DFT results

DFT (r2SCAN) gives trigonal AlGeP (P3m1, #156) a wavenumber of the highest-lying longitudinal polar phonon of 473 1/cm. DFT (r2SCAN) predicts that hexagonal Y₄CaSi₃O₁₃ (P6₃, #173) has a wavenumber of the highest-lying longitudinal polar phonon of 1031 1/cm. r2SCAN and r2SCAN+rVV10 gives Ba2ScAlS5 (Cmc21) a wavenumber of the highest-lying longitudinal polar phonon of 509 1/cm. DFT (r2SCAN) predicts that monoclinic thallium molybdate (C2, #5) has a wavenumber of the highest-lying longitudinal polar phonon of 903 1/cm.